First-principles data

| compound | symmetry | theory | remark | result |
|---|---|---|---|---|
| TaPd3 | Pm-3m, no. 221 | DFT-r2SCAN | - | volume of the conventional unit cell (Z = 1) 61.39 Å³ |
| BaGeAs2O8 | C2/m, no. 12 | DFT-r2SCAN | - | volume of the conventional unit cell (Z = 2) 335.9 Å³ |
| ordered Hg0.25Zn0.75S | Amm2, no. 38 | DFT-PBEsol | - | volume of the conventional unit cell (16 atoms) 331.0 Å³ |
| RbNdS2 | R-3m, no. 166 | DFT-r2SCAN | - | volume of the conventional unit cell (hexagonal axes) 354.6 Å³; number of formula units Z 3; volume per atom 29.55 Å³ |
| FeV3O8 | Cm, no. 8 | r²SCAN+U | - | volume of the conventional unit cell (Z = 2) 276.5 Å³; volume per atom 11.52 Å³ |
| Ti7Si3 | I4 | DFT-r2SCAN | - | volume of the conventional unit cell (60 atoms) 939.0 Å³ |
| TiCu2Ga | P4/mmm | DFT-HSE06 | doubtful: it relaxed to a cell whose proportions differ from the given one's by over 8% | volume of the conventional unit cell 56.30 Å³; number of atoms in the cell 4; volume per atom 14.08 Å³ |
| B3 BeTe | - | GFN1-xTB (tight binding) | - | volume of the conventional unit cell 171.4 Å³; number of formula units Z 4; volume per atom 21.42 Å³ |
| TlBiSe2 | R-3m | DFT-r2SCAN | - | volume of the conventional unit cell (hexagonal axes, Z = 3) 361.6 Å³ |
| Tl4V2O6(OH)2·H2O | C2, no. 5 | r²SCAN+rVV10 | - | volume of the conventional unit cell (Z = 2) 573.0 Å³; volume per atom 15.08 Å³ |
| NbZrSiO6 | P3m1 | MACE-MPA-0 (machine-learned potential) | - | volume of the conventional unit cell (9 atoms) 90.58 Å³ |
| Co3CuIn4 | P3m1, no. 156 | rVV10 | - | volume of the conventional unit cell (8 atoms) 151.3 Å³ |
| B3Al2P2Sb3 | R3m | r²SCAN+SOC | - | volume of the conventional unit cell (hexagonal axes) 574.9 Å³; number of atoms in the cell 30 |
| EuAg2Si2 | I4/mmm | DFT-r2SCAN | - | volume of the conventional unit cell (10 atoms) 194.2 Å³; volume per atom 19.42 Å³ |
| SmSb2O4Cl | P4/mmm, no. 123 | SevenNet-l3i5 (machine-learned potential) | - | volume of the conventional unit cell (8 atoms) 131.3 Å³ |
| Ta4CoRu7Al4 | P-43m, no. 215 | DFT-r2SCAN | - | volume of the conventional unit cell 230.5 Å³; number of formula units Z 1 |